First-principles data

Formula & Space group & Functional & Remark & Result \\
\hline
Mn2RuC6As6 & P-31m & DFT (r2SCAN) & - & D$_{calc}$ 3.686 g/cm3; average distance from each atom to its closest neighbor 1.869 Å; unit cell dimension a 7.431 Å; lattice constant c 6.901 Å; avg. 1NN shell distance (As site) 1.718 Å \\
amorphous Co82Hf18 & - & DFT (r2SCAN) & a learned potential made the glass; some cells are partly ordered & material density 10.6 g/cm3 \\